Calculated properties

r2SCAN gives Li3Y(BO3)2 (P21/c) a stiffness coefficient c44 of 45.4 GPa, a stiffness coefficient c55 of 54.6 GPa, a stiffness coefficient c66 of 44.3 GPa, a stiffness coefficient c15 of -7.8 GPa, a stiffness coefficient c25 of -1.5 GPa and a stiffness coefficient c35 of -4.7 GPa.

r2SCAN predicts that Ti₆AgBi₂ (P6̄2m, no. 189) has a stiffness coefficient c11 of 165 GPa, a stiffness coefficient c12 of 103 GPa, a stiffness coefficient c13 of 76.2 GPa, a stiffness coefficient c33 of 123 GPa and a stiffness coefficient c44 of 57.1 GPa.

r2SCAN+rVV10 and r2SCAN predicts that Cu₂GaAlTe₄ (I4̄, no. 82) has a stiffness coefficient c11 of 82.0 GPa, a stiffness coefficient c12 of 46.1 GPa, a stiffness coefficient c13 of 46.9 GPa, a stiffness coefficient c33 of 81.8 GPa, a stiffness coefficient c44 of 37.2 GPa and a stiffness coefficient c66 of 37.1 GPa.

r2SCAN+rVV10 predicts that C₆H₁₂CuN₂O₈ (Fdd2, no. 43) has a stiffness coefficient c44 of 9.2 GPa, a stiffness coefficient c55 of 10.4 GPa and a stiffness coefficient c66 of 12.5 GPa.

r2SCAN gives wolframite-type InVO₄ (remark: elastically unstable) a stiffness coefficient c46 of -48.2 GPa.

r2SCAN gives Na2Cu3Ge4O12 (P-1) a stiffness coefficient c11 of 179 GPa, a stiffness coefficient c12 of 50.5 GPa, a stiffness coefficient c13 of 54.8 GPa, a stiffness coefficient c22 of 81.6 GPa, a stiffness coefficient c23 of 37.3 GPa and a stiffness coefficient c33 of 133 GPa.

r2SCAN predicts that Sc4HfZr (C2/c) has a stiffness coefficient c11 of 140 GPa, a stiffness coefficient c12 of 35.4 GPa, a stiffness coefficient c13 of 34.4 GPa, a stiffness coefficient c22 of 116 GPa, a stiffness coefficient c23 of 41.4 GPa and a stiffness coefficient c33 of 128 GPa.

r2SCAN+U gives AgNiF6 (R-3) a stiffness coefficient c11 of 62.7 GPa, a stiffness coefficient c12 of 3.5 GPa, a stiffness coefficient c13 of 35.6 GPa, a stiffness coefficient c33 of 93.2 GPa, a stiffness coefficient c44 of 46.0 GPa and a stiffness coefficient c14 of -20.6 GPa.

r2SCAN gives Zr₅TaRu₆ (Immm, no. 71) a stiffness coefficient c11 of 311 GPa, a stiffness coefficient c12 of 129 GPa, a stiffness coefficient c13 of 169 GPa, a stiffness coefficient c22 of 355 GPa, a stiffness coefficient c23 of 127 GPa and a stiffness coefficient c33 of 312 GPa.

r2SCAN predicts that TaVCr (Imma) has a stiffness coefficient c44 of 111 GPa, a stiffness coefficient c55 of 91.7 GPa and a stiffness coefficient c66 of 95.5 GPa.

r2SCAN predicts that MgAg₆In (Amm2, no. 38) has a stiffness coefficient c44 of 11.5 GPa, a stiffness coefficient c55 of 23.5 GPa and a stiffness coefficient c66 of 17.6 GPa.

r2SCAN predicts that Cu₃(AsO₄)₂ (P1̄, no. 2) has a stiffness coefficient c44 of 40.7 GPa, a stiffness coefficient c55 of 43.6 GPa, a stiffness coefficient c66 of 66.5 GPa, a stiffness coefficient c14 of -12.4 GPa, a stiffness coefficient c15 of 44.7 GPa and a stiffness coefficient c16 of -26.3 GPa.